With PBEsol+DMFT at 600 K with a fixed double counting, paramagnetic, we obtain for CoPd2Se2 (Ibam) (double counting: fixed, bands: pbesol, kelvin: 600) a DMFT gap in the paramagnetic phase of 0.0 eV, an effective mass enhancement from dynamical mean-field theory of 1.33, a coefficient of the T-linear electronic heat capacity per formula unit in DMFT of 10.3 mJ/(mol K²), a largest screened local moment along one axis from paramagnetic DMFT of 0.26 μB and a highest DMFT-calculated instantaneous local moment along the quantization axis of 1.49 μB.